Q: What does LDA give for rhombohedral Mg2NCl (R-3m)?
A: The unit cell volume (hexagonal axes) is 164.4 Å³ and the number of formula units Z is 3.

Task: estimate the r²SCAN result for orthorhombic PdAl (Pnma).
Answer: cell volume (Z = 4) 114.9 Å³

Task: estimate the GGA-PBEsol result for TiF3 (Pm-3m).
Answer: volume of the conventional unit cell 59.28 Å³ and number of atoms in the cell 4

Task: estimate the r²SCAN result for tetragonal Fe3NiRh12 (P4/mmm).
Answer: cell volume (Z = 1) 214.2 Å³ and volume per atom 13.39 Å³